Within r²SCAN, Sc₄AuSeS₂ in P2/m is found to have a hull distance of 83 meV/atom, an E_coh per atom of 5.17 eV atom⁻¹, a density of states at the Fermi level of 0.59 per eV per atom, a γ_band of 11.20 mJ/(mol K²), a density of 5.59 g/cm^3 and a spin-orbit-corrected formation energy per atom of -1.686 eV atom⁻¹.
Au₃Rh₂Ti₃ in P6̄2m was studied in r²SCAN, where its hull distance equals 30 meV/atom, its E_coh per atom equals 5.01 eV atom⁻¹, its density of states at the Fermi level equals 0.73 per eV per atom, its γ_band equals 13.84 mJ/(mol K²), its density equals 12.13 g/cm^3 and its spin-orbit-corrected formation energy per atom equals -0.633 eV atom⁻¹.
Within r²SCAN, ordered ScHf₀.₅Zr₂.₅ in I4mm is found to have a hull distance of 101 meV/atom, an E_coh per atom of 5.28 eV atom⁻¹, a density of states at the Fermi level of 1.06 per eV per atom, a γ_band of 10.00 mJ/(mol K²), a density of 6.40 g/cm^3 and a spin-orbit-corrected formation energy per atom of 0.080 eV atom⁻¹.
Within r²SCAN, Zr6Ru5Al7 in P63/mcm is found to have a hull distance of 0.0 meV/atom, an E_coh per atom of 5.79 eV atom⁻¹, a density of states at the Fermi level of 0.62 per eV per atom, a γ_band of 26.3 mJ/(mol K²) and a density of 6.84 g/cm^3.
InPd₄Sr₂As₃ in P4̄m2 was studied in r²SCAN, where its hull distance equals 76 meV/atom, its E_coh per atom equals 3.90 eV atom⁻¹, its density of states at the Fermi level equals 0.54 per eV per atom, its γ_band equals 12.7 mJ/(mol K²) and its density equals 7.59 g/cm^3.
Within r²SCAN, Ta₃C₂As in P6₃/mmc is found to have a hull distance of 71 meV/atom, an E_coh per atom of 7.60 eV atom⁻¹, a density of states at the Fermi level of 0.44 per eV per atom, a γ_band of 6.24 mJ/(mol K²), a density of 13.63 g/cm^3 and a spin-orbit-corrected formation energy per atom of -0.600 eV atom⁻¹.
AgNiTe in P4/nmm (on the lattice of NiCuTe) was studied in PBEsol+DMFT, where its electronic specific heat coefficient equals 3.417 mJ/(mol K²).
IrMo in P4/mmm was studied in PBEsol+DMFT, where its electronic specific heat coefficient equals 2.586 mJ/(mol K²).